Calculated properties

We ran r2SCAN meta-GGA on orthorhombic Y2ScGe2 in Pnma and found that its total spin moment is 0.00 μB per formula unit.
We ran r2SCAN+SOC on VPt2Se4Te2 in C2/m (remark: another spin order may be lower) and found that its total magnetic moment per formula unit is 1.77 μB.
We ran r2SCAN meta-GGA on monoclinic Sr7Ru12O36(O2)2 in C2/m and found that its magnetic moment is 0.00 μB/formula unit.
When CsCl-type TaMo is calculated with r2SCAN meta-GGA, the total magnetic moment per formula unit is 0.00 μB.